PbYCuSe2S (space group Cmcm, orthorhombic) / r2SCAN / m_h* (∥ a): 1.2 m_0 / hole effective mass along the b axis: 1.7 m_0 / hole effective mass along the c axis: 4.3 m_0